Calculated properties

compound  theory  nearest neighbours (Ga–O) [Å]  nearest neighbours (La–O) [Å]
La4Ga2O9 cuspidine  DFT (r2SCAN)  1.82  2.35